[r²SCAN] Sr21B6N20 (space group Pm): unit cell volume (47 atoms) = 843.6 Å³
[LDA] AlB3P2As2 (space group P3m1): unit cell volume = 112.7 Å³, number of formula units Z = 1
[GGA-PBEsol] Ir2TlSi2 (space group P-3m1): unit cell volume = 84.16 Å³, number of formula units Z = 1
[GGA-PBEsol] Zr3SiO8 (space group Pmmm): unit-cell volume (12 atoms) = 121.8 Å³